Simulation summary

Calculations on Mn3Ir4Ga(20-21) (P-6m2, #187) with DFT (r2SCAN) yield a surface energy of 2.15 J m-2.
Calculations on Sc2TiVO6 (R3, #146) with r²SCAN+U yield a bulk elastic modulus of 188 GPa.
Calculations on Rb4Ce3SbSe8 (R-3m) with r²SCAN+rVV10 yield a mean Rb Bader volume of 28.9 Å^3, a mean Ce Bader volume of 21.6 Å^3, a mean Sb Bader volume of 23.2 Å^3 and a mean Se Bader volume of 39.2 Å^3.
Calculations on K2EuIrO6 (Fm-3m, #225) with DFT (r2SCAN) yield a magnetic moment per atom of 0.00 μ_B/atom.
Calculations on YZrGe (I4/mmm, #139) with DFT (r2SCAN) yield a nearest-neighbour Zr–Ge distance of 2.93 Å and a nearest-neighbour Y–Ge distance of 3.04 Å.
Calculations on TiZnInGa (Pmmm) with DFT (r2SCAN) yield a Zn quadrupolar coupling constant CQ (absolute value) of 12.6 MHz, a highest nuclear quadrupole resonance frequency of zinc of 3.73 MHz, an EFG tensor eigenvalue Vzz for In of 11.7 ×10²¹ V/m², an asymmetry parameter η of the In EFG tensor of 0.40, an In quadrupolar coupling constant CQ (absolute value) of 218 MHz and a highest nuclear quadrupole resonance frequency of indium of 35.9 MHz.
Calculations on Sm2Pd2In (P4/mbm, #127) with DFT (r2SCAN) yield an EFG tensor eigenvalue Vzz for Pd of 11.9 ×10²¹ V/m², an asymmetry parameter η of the Pd EFG tensor of 0.41, a Pd quadrupolar coupling constant CQ (absolute value) of 190 MHz, a highest nuclear quadrupole resonance frequency of palladium of 55.2 MHz, an EFG tensor eigenvalue Vzz for In of 7.78 ×10²¹ V/m² and an asymmetry parameter η of the In EFG tensor of 0.00.
With DFT (r2SCAN), we obtain for Nb4GaGe (P4/mcc, #124) a bare plasma frequency ωpl of 3.62 eV, a square root of the mean-square Fermi velocity of 3.71 ×10⁵ m/s, a bulk resistivity × electron mean free path of 14.7 ×10⁻¹⁶ Ω m², a smallest principal plasma frequency of 2.98 eV, a largest principal plasma frequency of 4.65 eV and a product of resistivity and electron mean free path along the most favourable axis of 8.68 ×10⁻¹⁶ Ω m².
With r²SCAN+rVV10, we obtain for La4Bi3Sb (P2/c, #13) a La 5d PDOS at EF (states/eV/La atom) of 0.066, a La 4f PDOS at EF (states/eV/La atom) of 0.018, a Bi 6s PDOS at EF (states/eV/Bi atom) of 0.00, a Bi 6p PDOS at EF (states/eV/Bi atom) of 0.061, a Sb 5s PDOS at EF (states/eV/Sb atom) of 0.00 and a Sb 5p PDOS at EF (states/eV/Sb atom) of 0.050.
With r²SCAN+D3, we obtain for calcium subnitride (Ca2N) (R-3m, #166) a formation energy of -0.94 eV/atom.
With r²SCAN+rVV10, we obtain for AsP (R-3m) (at 300 K) a median mean free path (MFP) of heat-conducting phonons of 55 nm, a median velocity of the phonons responsible for heat conduction of 2.5 km s⁻¹ and a median phonon scattering time for heat-carrying modes of 19 ps.
With DFT (r2SCAN), we obtain for La4ZnGa2 (R-3m) an interband part of Im ε(ω) at a photon energy of 3 eV of 12 and an interband part of Im ε(ω) at a photon energy of 5 eV of 5.2.
With DFT (r2SCAN), we obtain for Hf2FeCoPt2Al2 (P-4m2, #115) an electronic density of states at the Fermi level N(EF) of 0.30 per eV per atom.
With hybrid DFT (HSE06), we obtain for Ni2AuAgSn4 (P2/m, #10) (remark: without LO-TO splitting) a highest phonon wavenumber at q = 0 (without LO–TO splitting) of 224 cm-1.
With DFT (r2SCAN), we obtain for BaCr(PO4)2(001) (C2/m, #12) (outermost layer half a plane of Ba, subsurface O, from the bulk band edges) a surface EA of 3.24 eV.
With r²SCAN+rVV10, we obtain for (ZnO)0.698(GeO2)0.26(Ga2O3)0.042 glass (remark: a learned potential made the glass) an optical relative permittivity ε_opt of 3.63 and a static relative permittivity of 11.2.